With r2SCAN, we obtain for Ta3CoB5 in Amm2 a V/N of 10 Å^3/atom.